Computed values

Within r²SCAN, La12MgAl3 (P4/mmm) is found to have an elastic constant C11 of 55.2 GPa, an elastic constant C12 of 24.3 GPa, an elastic constant C13 of 26.1 GPa, an elastic constant C33 of 58.7 GPa, an elastic constant C44 of 23.9 GPa and an elastic constant C66 of 23.5 GPa.

Ca2Cu4Ga3Si (P-4m2) was studied in r²SCAN, where its elastic constant C11 equals 137 GPa, its elastic constant C12 equals 33.1 GPa, its elastic constant C13 equals 70.2 GPa, its elastic constant C33 equals 129 GPa, its elastic constant C44 equals 31.2 GPa and its elastic constant C66 equals 30.1 GPa.

Tl4GeS4 (Cc) was studied in r2SCAN+rVV10, where its elastic constant C44 equals 11.6 GPa, its elastic constant C55 equals 8.6 GPa, its elastic constant C66 equals 7.4 GPa, its elastic constant C15 equals -1.7 GPa, its elastic constant C25 equals 4.9 GPa and its elastic constant C35 equals 2.3 GPa.

Within r2SCAN+U, RaMnP2O7 (P-1) is found to have an elastic constant C11 of 157 GPa, an elastic constant C12 of 37.6 GPa, an elastic constant C13 of 45.6 GPa, an elastic constant C22 of 59.8 GPa, an elastic constant C23 of 28.1 GPa and an elastic constant C33 of 128 GPa.

Within r2SCAN+rVV10, magnesium thioindate (MgIn2S4) (P-1) is found to have an elastic constant C45 of 0.0 GPa, an elastic constant C46 of -3.4 GPa and an elastic constant C56 of 0.0 GPa.

Within r²SCAN, dicopper sulfide (Cu2S) (P43212) is found to have an elastic constant C11 of 151 GPa, an elastic constant C12 of 90.3 GPa, an elastic constant C13 of 83.0 GPa, an elastic constant C33 of 121 GPa, an elastic constant C44 of 41.8 GPa and an elastic constant C66 of 25.9 GPa.

Within r2SCAN+rVV10, Ge2SbTe4 (C2/m) is found to have an elastic constant C46 of 5.8 GPa.

Within r²SCAN, barium dicarbide (BaC2) (C2/c) is found to have an elastic constant C44 of 30.6 GPa, an elastic constant C55 of 8.7 GPa, an elastic constant C66 of 9.2 GPa, an elastic constant C15 of 4.2 GPa, an elastic constant C25 of 3.4 GPa and an elastic constant C35 of 3.7 GPa.